Computed values

[MS0] NbGeAs (#129): cell volume V (Z = 2) = 99.83 Å³
[r2SCAN] SmHoO2Se (P21/m): cell volume V = 190.5 Å³, number of atoms in the cell = 10